First-principles data

Ba₃As₆N₈O₆ [P-3]; DFT-HSE06; highest zone-centre vibration of the computed cell 1002 cm⁻¹
AuIrO2 [P63/mmc]; LDA+U; bulk modulus 219 GPa